DFT results

At the OFR2 level, Ru2C (No. 58) shows a density of electronic states g(E) within roughly 0.4 eV on either side of the Fermi level of 0.937 states/eV per atom.
According to r2SCAN with HSE06 band edges, Nb_{Zr} in K2NiF4-type Ba2ZrO4 (remark: further charges may be stable) has a number of unpaired spins in charge state +1 of 0.00 and a number of unpaired spins in charge state 0 of 1.
At the r2SCAN+rVV10 with HSE06 band edges level, Te_{In} in In2MoO4(TeO3)2 (No. 14) (site 4e at 0.18 0.74 0.13) (remark: further charges may be stable) shows a zero-phonon line for electron capture in charge state +3 of 2.06 eV, a Franck–Condon shift for electron capture at charge +3 of 1.05 eV, a mean phonon energy ħω for electron capture at q = +3 of 48 meV, a lower-bound Huang-Rhys factor for capture of an electron by the defect with charge +3 of 22.1, a configuration-coordinate crossing-point barrier for electron capture by the +3 charge state of 0.24 eV and an Eem (radiative e⁻ capture, initial charge +3) of 1.01 eV.
At the r2SCAN level, Rb2PtF6 (rubidium hexafluoroplatinate(IV)) (No. 164) (at 300 K) shows a phonon thermal conductivity (κph) of 0.98 W/m-K, a lattice thermal conductivity without isotope scattering of 0.98 W/m-K, a κ_lat (grain size 100 nm) of 0.89 W/m-K, a thermal diffusivity due to phonons of 0.45 mm²/s, a constant-volume heat capacity of 2.20 MJ/(m³ K) and a Cv-weighted anharmonic phonon linewidth as % of frequency of 5.0.
According to HSE06, B33 NiTi (Cmcm) (-1% biaxial strain in the (001) plane) has a lowest optical-branch frequency at the BZ center (negative for an imaginary mode) of 167.1 cm^-1.
At the r2SCAN shifted to the HSE06 gap level, NaClF2 (No. 166) shows a threshold energy for direct absorption of 1 per micrometer of 5.45 eV, a calculated optical absorption onset relative to Eg of 1.26 eV, a threshold energy for direct absorption of 10 per micrometer of 6.83 eV, a direct contribution to the absorption coefficient at 589 nm of 0.00 per μm and a limiting efficiency of a 0.5-micrometre-thick solar cell based on the direct absorption spectrum of 0.0 %.
According to PBEsol+U, YVO3 (No. 62) has a vibrational frequency with the highest IR intensity of 451 cm^-1, an infrared intensity IIR of the strongest IR-active phonon of 876 km/mol and a total infrared intensity of 4675 km/mol.
According to r2SCAN, Sc4Ru3Pt (No. 166) has a volume per atom of 16.5 A^3/atom.
According to r2SCAN, TaMo3Ga2C2 (P3m1) has a spectral reflectance R(λ) at 450 nm of 48 %, a spectral reflectance R(λ) at 550 nm of 44 %, a spectral reflectance R(λ) at 633 nm of 54 % and a spectral reflectance R(λ) at 650 nm of 55 %.
According to HSE06, a vacancy of Zn next to a vacancy of Zn in wurtzite ZnO (P63mc) (remark: the host may rearrange around v_Zn–v_Zn(0); the host may rearrange around v_Zn–v_Zn(-1)) has a (0/−) charge transition level above the VBM of 0.80 eV and a (0/−) charge transition level below the CBM of 1.73 eV.
At the r2SCAN+rVV10 level, IrSBr (No. 59) shows an E_f of -0.43 eV atom⁻¹.
At the r2SCAN+U level, MnPaTiO6 (No. 15) shows a depth of the other spin channel's band edge below the valence band maximum of 0.00 eV and a spin splitting between the conduction band edges of 1.50 eV.
According to MS2, MgIn2S4 (magnesium indium sulfide) (No. 111) has a calculated energy band gap of 2.21 eV.
At the r2SCAN level, Y2Ag3 (No. 43) shows an Y-site Vzz of -2.93 ×10²¹ V/m² and a ηQ(Y) of 0.32.
At the r2SCAN level, Ag2ZrS3 (No. 12) shows an E_f of -0.93 eV atom⁻¹.
At the r2SCAN+rVV10 level, C6H26As2Mn3N8S6 (No. 2) shows a ratio of bulk modulus to shear modulus of 2.01, a longitudinal speed of sound of 4.07 km s⁻¹, a shear sound velocity of 2.23 km s⁻¹, an average sound velocity of 2.48 km s⁻¹, a characteristic Debye temperature Θ of 337 K and a κL,min of 0.99 W/m-K.